Computed values

With rev-vdW-DF2, we obtain for PtNi2Te3Se2S (P1, #1) a formation energy from the elements of -0.31 eV/atom.

Calculations on SrAg2SnSi (I4mm, #107) with r2SCAN yield a plasma energy ħω_p of 5.34 eV, an rms Fermi velocity ⟨v_F²⟩^(1/2) of 9.14 ×10⁵ m/s, a ρ·λ of 16.0 ×10⁻¹⁶ Ω m², a minimum unscreened plasma frequency of 4.90 eV, a max. plasma freq. of 6.12 eV and a ρ × λ (best axis) of 12.6 ×10⁻¹⁶ Ω m².

Calculations on Mg2IrAg (Fm-3m, #225) with r2SCAN yield an average atomic basin volume of magnesium from Bader analysis of 5.4 Å³, an average atomic basin volume of iridium from Bader analysis of 31.0 Å³ and an average atomic basin volume of silver from Bader analysis of 22.3 Å³.

With r2SCAN+U+rVV10 shifted to the HSE06 gap, we obtain for NaLiCoCl4 (C2) a refractive index in the long-wavelength limit of 1.68, a high-frequency dielectric constant ε_∞ of 2.82, a RI at 589 nm of 1.70, a zero-frequency electronic birefringence Δn(0) of 0.036, an optical anisotropy Δn (589 nm) of 0.037 and a V_d of 39.

Measurements on Ar (Fm-3m) find a band gap of 14.17 eV (solid, exciton absorption spectrum), a shear modulus of 1 GPa (solid, 76.8 K, Hill average of single-crystal elastic constants), a C44 of 2.25 GPa (fcc, 10 K) and a Poisson's ratio of 0.261 (solid, 76.8 K, Hill average of single-crystal elastic constants). With HSE06+D3, we obtain for fcc Ar a computed smallest direct gap of 10.18 eV, a modulus of rigidity (Hill average) of 1.06 GPa, a single-crystal elastic constant C44 of 1.51 GPa and a polycrystalline Poisson's ratio ν (Hill average) of 0.381.

Calculations on oxygen-site chlorine (ClO) in Mg3Al14O24 (Cm, #8) (site 2a at 0.27 0 0.63, in the growth that favours it most) with r2SCAN with HSE06 band edges (remark: further charges may be stable) yield an E_form (E_F at midgap) of 0.85 eV.

Calculations on C29H32N4O4 (I-4, #82) with r2SCAN+rVV10 yield an average Bader charge of C of 0.17 e, an average Bader charge of H of 0.14 e, an average Bader charge of O of -1.17 e and an average Bader charge of N of -1.24 e.

With HSE06 + spin-orbit coupling, we obtain for conduction-band electrons in TaRuP (Pnma, #62) a S (900 K, doping 1e+18 cm⁻³) of -5 μV K⁻¹, a S (900 K, doping 1e+19 cm⁻³) of -5 μV K⁻¹, a S (900 K, doping 1e+20 cm⁻³) of -6 μV K⁻¹ and a S (900 K, doping 1e+21 cm⁻³) of -9 μV K⁻¹.

Calculations on a neutral native oxygen interstitial (O_i) in SrSbAsO6 (P312, #149) (27-atom cell, from the pure elements) with MACE-MPA-0 (machine-learned potential) yield a defect formation energy of 1.57 eV.

With r2SCAN+rVV10, we obtain for Ba2GeP2 (P2_1/c, #14) a hole effective mass perpendicular to the bc plane of 0.65 m_0, a c-axis hole effective mass of 1.3 m_0 and a hole effective mass along the b axis of 2.9 m_0.

Calculations on Rb5ThF9 (Cmc21) with r2SCAN yield a computed lowest direct energy gap with spin–orbit effects of 6.60 eV.

With r2SCAN, we obtain for Ti2Fe3P2 (R3m) (remark: doubtful: two programs disagree under PBEsol) a m_e* of 2.92 m_0.